First-principles data

[B3LYP] Cu16GaAl15Se24S8 (#1): cell volume V = 1409 Å³, number of atoms in the cell = 64
[r2SCAN] Rb2Sc3F11 (#11): volume of the conventional unit cell = 487.4 Å³, number of formula units Z = 2
[MACE-MPA-0 (machine-learned potential)] PbRuO3 (I4/mcm): conventional cell volume = 255.0 Å³, number of formula units Z = 4
[HSE06] LiCu2TaSe4 (#111): cell volume = 206.5 Å³, number of atoms in the cell = 8
[PBEsol] YCu2Si2 (#139): unit cell volume (10 atoms) = 152.6 Å³, volume per atom = 15.26 Å³
[HSE06] IrO2H (#166): unit cell volume (hexagonal axes) = 111.4 Å³, number of formula units Z = 3
[PBEsol] CoCu2 (#225): volume of the unit cell (Z = 4) = 158.7 Å³
[HSE06] HfSnO4 (#65): cell volume (12 atoms) = 148.0 Å³